Simulation summary

We ran r²SCAN+U on CoRu₂O₆ (Cmmm, orthorhombic) and found that its ρ is 6.33 g cm⁻³.
We ran r²SCAN+rVV10 on amorphous 76.5HfO₂–23.5Ta₂O₅ (mol%) (remark: a learned potential made the glass) and found that its mass density is 8.87 g cm⁻³.
We ran r²SCAN+rVV10 on PdMo7Se16 (P1) and found that its ρ is 6.73 g cm⁻³, its energy above the convex hull of competing phases is 104 meV atom⁻¹ and its cohesive energy is 4.33 eV/atom.
We ran r²SCAN+rVV10 on GeTeSe₄ (P2₁/c, monoclinic) and found that its ρ is 5.13 g cm⁻³, its energy above the convex hull of competing phases is 17 meV atom⁻¹ and its cohesive energy is 3.04 eV/atom.
When La₁₅Ni₈O₃₂ (Cm, monoclinic) is calculated with r²SCAN, the ρ is 6.89 g cm⁻³, the energy above the convex hull of competing phases is 20 meV atom⁻¹, the cohesive energy is 6.29 eV/atom and the electronic DOS g(E_F) is 0.05 per eV per atom.
When amorphous Si54P30Ti16 oxide is calculated with r²SCAN+rVV10 (remark: a learned potential made the glass), the mass density is 2.48 g cm⁻³.
We ran r²SCAN on Zn2Al (P-3m1) and found that its ρ is 5.85 g cm⁻³, its energy above the convex hull of competing phases is 21 meV atom⁻¹, its cohesive energy is 2.15 eV/atom and its electronic DOS g(E_F) is 0.24 per eV per atom.
When Hg₄PoTe₃ (I4̄2m, tetragonal) is calculated with r²SCAN+rVV10, the ρ is 8.14 g cm⁻³, the energy above the convex hull of competing phases is 8 meV atom⁻¹, the cohesive energy is 1.74 eV/atom and the electronic DOS g(E_F) is 0.01 per eV per atom.
When amorphous In61Ga26Sn13 oxide is calculated with r²SCAN+rVV10 (remark: a learned potential made the glass), the mass density is 6.50 g cm⁻³.
We ran r²SCAN on LaInTi₂Sb₂O₁₂ (P2/c, monoclinic) and found that its ρ is 5.75 g cm⁻³, its energy above the convex hull of competing phases is 14 meV atom⁻¹ and its cohesive energy is 5.59 eV/atom.
We ran r²SCAN on Ga₂AlP₃ (P3m1, trigonal) and found that its ρ is 3.52 g cm⁻³, its energy above the convex hull of competing phases is 2 meV atom⁻¹ and its cohesive energy is 3.83 eV/atom.
We ran r²SCANh on Cu₁₂Hg₅CdIn₁₁BS₃₀ (P1, triclinic) and found that its ρ is 5.29 g cm⁻³ and its energy above the convex hull of competing phases is 31 meV atom⁻¹.